When the point defect Zr$_{\mathrm{Ti}}$ in GaInPd$_2$Ti$_2$ (space group P$\bar{6}$m2, no. 187) (1 in 12) is calculated with r²SCAN, the density of states within about 0.4 eV of the Fermi energy is 0.662 states/eV per atom.

We ran r2SCAN+rVV10 on the point defect Cr$_{\mathrm{Ru}}$ in F$_6$PdRu (space group R$\bar{3}$, no. 148) (1 in 4) and found that its density of states within about 0.4 eV of the Fermi energy is 0.263 states/eV per atom, its spin polarization near E$_F$ is -31.48 %, its net spin magnetisation per cell is 1.464 μ_B and its largest single-site spin moment (m$_{max}$) is 2.264 μ_B.

We ran vdW-DF-cx on Sn$_5$Te$_6$ (space group R$\bar{3}$m, no. 166) and found that its density of states within about 0.4 eV of the Fermi energy is 0.465 states/eV per atom.

We ran HSEsol on the neutral point defect V$_{\mathrm{Cu}}$ (next to 10 Zn) in Cu$_3$MgZn$_9$ (space group P$\bar{1}$, no. 2) (26-atom cell) and found that its density of states within about 0.4 eV of the Fermi energy is 0.214 states/eV per atom.

When the point defect Cl$_{\mathrm{Se}}$ (next to 3 Pd) in Pd$_2$PtSe$_2$Te$_4$ (space group Cm, no. 8) (1 in 6) is calculated with LDA (remark: doubtful: the average over energy may be far from the value at the Fermi level itself, and can even change the other way), the density of states within about 0.4 eV of the Fermi energy is 0.418 states/eV per atom.

When CdCu$_2$Pt$_4$Sc$_8$Zn (space group P2/m, no. 10) (-2.4% biaxial strain in the (001) plane, other dimensions held) is calculated with PBEsol, the density of states within about 0.4 eV of the Fermi energy is 0.645 states/eV per atom, the strain energy is 18.36 meV/atom and the mean biaxial stress (tension positive) is -7.447 GPa.

We ran HSE06 on the neutral point defect Pd$_{\mathrm{Ge}}$ in GeInPd$_4$Pt (space group P4/mmm, no. 123) (28-atom cell) and found that its density of states within about 0.4 eV of the Fermi energy is 0.438 states/eV per atom.

We ran revTPSS on AgAuMg$_2$O$_4$ (space group Cmmm, no. 65) and found that its density of states within about 0.4 eV of the Fermi energy is 0.292 states/eV per atom.

We ran PBEsol on vanadium incorporated on the Mn sublattice in Co$_2$FeGa$_2$Ir$_2$Mn (space group P$\bar{4}$m2, no. 115) (1 in 4) and found that its density of states within about 0.4 eV of the Fermi energy is 0.541 states/eV per atom, its spin polarization near E$_F$ is 4.14 %, its net spin magnetisation per cell is 33.79 μ_B and its largest single-site spin moment (m$_{max}$) is 3.235 μ_B.

We ran HSE06 on N substituting for C in V3Al2C (space group P4132) (1 in 4) and found that its density of states within about 0.4 eV of the Fermi energy is 0.359 states/eV per atom.

We ran WC on TiVNi2Ge4 (space group I4/mmm) and found that its density of states within about 0.4 eV of the Fermi energy is 0.727 states/eV per atom.

When Au9InSn2 (space group P-6m2) (+1.5% biaxial strain in the (0001) plane) is calculated with PBEsol, the density of states within about 0.4 eV of the Fermi energy is 0.326 states/eV per atom and the mean biaxial stress (tension positive) is 0.384 GPa.